When the nickel gallium antimonide Ni<sub>5</sub>Ga<sub>2</sub>Sb (space group I4/mmm) is calculated with DFT (r2SCAN), the reflectance (450 nm) is 42 %, the reflectance (550 nm) is 54 %, the reflectance (633 nm) is 59 % and the reflectance (650 nm) is 60 %. We ran DFT (r2SCAN) on Sc<sub>6</sub>GeAs<sub>2</sub>Te<sub>3</sub> (space group C2/m) and found that its electrons per atom (filled shells, As 4s) is 1.6, its band centre from the Fermi level (filled shells, As 4s) is -11.49 eV, its electrons per atom (filled shells, As 4p) is 4.1, its band centre from the Fermi level (filled shells, As 4p) is -3.40 eV, its electrons per atom (filled shells, Te 5s) is 1.7 and its band centre from the Fermi level (filled shells, Te 5s) is -12.35 eV. When a S antisite on the Zn site in ordered Hg<sub>0.5</sub>Zn<sub>0.5</sub>S (space group P-4m2) is calculated with DD-RSH-CAM (remark: further charges may be stable), the transition level above valence band (+2/+1) is 0.26 eV, the transition level below conduction band (+2/+1) is 1.66 eV, the transition level above valence band (+1/0) is 0.88 eV, the transition level below conduction band (+1/0) is 1.03 eV, the transition level above valence band (0/-2) is 1.80 eV and the transition level below conduction band (0/-2) is 0.12 eV. We ran r2SCAN+rVV10 on the bismuth sulfide Bi<sub>5</sub>S<sub>8</sub> (space group F-43m) and found that its energy of formation is -0.30 eV/atom. We ran r2SCAN+U and HSE06 on Ca2HfWO6 (space group P21/c) and found that its electronic permittivity is 4.74, its ionic permittivity is 16.3, its refractive index is 2.18, its birefringence is 0.051, its reflectance below the gap is 0.137 and its electronic polarisability is 16.4 Å³ per formula unit. When the strontium gallium aluminum germanide Sr<sub>3</sub>GaAlGe<sub>2</sub> (space group Imm2) is calculated with DFT (r2SCAN), the interband ε2 (0.5 eV) is 4.2, the interband ε2 (0.75 eV) is 3.9, the interband ε2 (1 eV) is 9.2, the interband ε2 (1.25 eV) is 10, the interband ε2 (1.5 eV) is 9.2 and the interband ε2 (2 eV) is 14. We ran DFT (r2SCAN) on Ba2Rh2Ge (space group C2/c) and found that its absorption of a small sphere in water (400 to 700 nm) is 17 μm²/μm³ and its absorption of a small sphere in water (700 to 1350 nm) is 5.6 μm²/μm³. When monolayer PdS<sub>2</sub> stacked on monolayer InSe is calculated with r2SCAN+rVV10, the binding energy is 13.34 meV/Å², the spacing is 3.316 Å and the interface dipole is -0.001 eV.